{"compound": "Hf5Zn", "space_group": "P4/mmm", "method": "r2SCAN", "total DOS at the Fermi energy calculated with SOC [per eV per atom]": 1.12, "E_coh with spin-orbit coupling [eV/atom]": 5.32}
{"compound": "Ti₃Ga₂Sn", "space_group": "Cmmm", "method": "r2SCAN", "total DOS at the Fermi energy calculated with SOC [per eV per atom]": 0.50}
{"compound": "Hf₂ZnGe", "space_group": "P2₁/m", "method": "r2SCAN", "total DOS at the Fermi energy calculated with SOC [per eV per atom]": 0.48}
{"compound": "Fe3W4N8", "space_group": "C2/m", "method": "r2SCAN", "total DOS at the Fermi energy calculated with SOC [per eV per atom]": 0.28, "E_coh with spin-orbit coupling [eV/atom]": 5.87}
{"compound": "Y2ThRu3", "space_group": "P-3m1", "method": "r2SCAN", "total DOS at the Fermi energy calculated with SOC [per eV per atom]": 0.47}
{"compound": "Mg3PtAg2", "space_group": "P4/mmm", "method": "r2SCAN", "total DOS at the Fermi energy calculated with SOC [per eV per atom]": 0.31}
{"compound": "La₆Pt₂AsSe₃", "space_group": "C2/m", "method": "r2SCAN+rVV10", "total DOS at the Fermi energy calculated with SOC [per eV per atom]": 0.70}
{"compound": "Sc₃Ir₂Ga₄", "space_group": "C2/m", "method": "r2SCAN", "total DOS at the Fermi energy calculated with SOC [per eV per atom]": 0.43}
{"compound": "Sc₆BiSb₂Te₃", "space_group": "C2/m", "method": "r2SCAN+rVV10", "total DOS at the Fermi energy calculated with SOC [per eV per atom]": 0.52}
{"compound": "MgMnPt₄Al₂", "space_group": "R3̄m", "method": "r2SCAN", "total DOS at the Fermi energy calculated with SOC [per eV per atom]": 0.41, "E_coh with spin-orbit coupling [eV/atom]": 4.97}
{"compound": "In₂GaBi", "space_group": "P4/mmm", "method": "r2SCAN+rVV10", "total DOS at the Fermi energy calculated with SOC [per eV per atom]": 0.42}
{"compound": "Ac₃AgHg₂", "space_group": "Cmmm", "method": "r2SCAN", "total DOS at the Fermi energy calculated with SOC [per eV per atom]": 0.70}
{"compound": "MgIn₂Sn₅", "space_group": "Imm2", "method": "r2SCAN", "total DOS at the Fermi energy calculated with SOC [per eV per atom]": 0.50}
{"compound": "HfNbS₄", "space_group": "P2/m", "method": "r2SCAN+rVV10", "total DOS at the Fermi energy calculated with SOC [per eV per atom]": 0.38, "E_coh with spin-orbit coupling [eV/atom]": 5.65}
{"compound": "FePt2Au", "space_group": "R-3m", "method": "r2SCAN", "total DOS at the Fermi energy calculated with SOC [per eV per atom]": 0.61}
{"compound": "vacancy-ordered double perovskite Cs₂PdI₆", "method": "r2SCAN+rVV10", "total DOS at the Fermi energy calculated with SOC [per eV per atom]": 0.07}